| formula | space group | case | method | remark | result |
|---|---|---|---|---|---|
| VO3 | C2/m | (001) facet, a half layer of O termination above a half layer of O and 2 O, from the bulk band edges | HSE06 | - | surface electron affinity 6.60 eV |
| ScAlO3 | P21/m | (010) facet, 8.1 Å film | r2SCAN+rVV10 | - | surface electron affinity 1.57 eV |
| Ag2SnSiTe4 | Fmm2 | (110) surface, ending in Te over Te and Ag2SnSi, from the bulk band edges | HSE06 | - | surface electron affinity 4.38 eV |
| ReOF2 | - | Re-site Mn (Mn_Re) in a sheet, 1 in 8 | r2SCAN+rVV10 | doubtful | electron affinity 7.12 eV |
| γ-TeO2 | P212121 | (011) facet, Te termination above 2 O, from the bulk band edges | r2SCAN | - | surface electron affinity 2.99 eV |
| MnGeO3 | C2/c | (001) facet, 7.7 Å film | HSE06 | not the ground state | surface electron affinity 4.16 eV |
| AgHg2AlS4 | I-42m | (100) facet, 2 S termination above AgHg2Al, from the bulk band edges | r2SCAN | - | surface electron affinity 5.75 eV |
| MnVSbO6 | Pbcn | (010) facet, 2 O termination above Mn, from the bulk band edges | r2SCAN+U | - | surface electron affinity 4.46 eV |
| MnGe(BO3)2 | R-3 | (10-14) facet, O termination above O and B, from the bulk band edges | HSE06 | - | surface electron affinity 2.74 eV |
| ordered Cd0.5Hg0.5S | Pmc21 | (010) facet, 7.2 Å film | HSE06 | - | surface electron affinity 4.45 eV |
| Y3NbO7 | P-1 | (210) facet, 2 O termination above O, O, 2 O and O, from the bulk band edges | r2SCAN | - | surface electron affinity 3.10 eV |
| Ag5(PO4)Te | P4/nmm | (101) facet, 2 O termination above O, from the bulk band edges | HSE06 | - | surface electron affinity 4.41 eV |
| CrMoF6 | R-3 | (10-14) facet, F termination above F and CrMoF2, from the bulk band edges | HSE06 | - | surface electron affinity 3.69 eV |
| AuRhS2 | R-3m | (01-12) facet, S termination above AuRh, from the bulk band edges | r2SCAN | - | surface electron affinity 4.92 eV |
| InP4N7 | Pmn21 | (010) facet, In (out of InP2) termination above 2 N, 2 P (out of InP2) and 3 N, from the bulk band edges | HSE06 | - | surface electron affinity 1.92 eV |
| BaMgSi | Pnma | (100) facet, Ba termination above Mg, from the bulk band edges | r2SCAN | The ionisation energy lies outside the usual range, so it may be wrong | surface electron affinity 1.42 eV |
| NaCu(SO4)F | C2/c | (110) facet, O termination above Na, from the bulk band edges | r2SCAN | - | surface electron affinity 5.47 eV |
| SrMg2As2 | P-3m1 | (10-11) facet, 6.8 Å film | rSCAN | - | surface electron affinity 2.17 eV |
| Ti3SnO8 | Immm | (001) facet, 2 O termination above Ti3SnO4, from the bulk band edges | r2SCAN | - | surface electron affinity 5.09 eV |
| Li8PbO6 | R-3 | (2-1-16) facet, O termination above Li3O2, from the bulk band edges | HSE06 | - | surface electron affinity 2.01 eV |
| K2NaI3 | Immm | (100) facet, 9.5 Å film | r2SCAN | - | surface electron affinity 1.62 eV |
| Ca3Mn2O6 | I4/mmm | (001) facet, Mn termination above 2 O, from the bulk band edges | r2SCAN+U | - | surface electron affinity 2.78 eV |
| BaMg2Bi2 | I4/mmm | (101) facet, a half layer of Ba termination above Mg, from the bulk band edges | r2SCAN+rVV10 | - | surface electron affinity 2.19 eV |
| kesterite Cu2BeSnSe4 | - | (103) facet, Se termination above Be, from the bulk band edges | HSE06 | - | surface electron affinity 4.50 eV |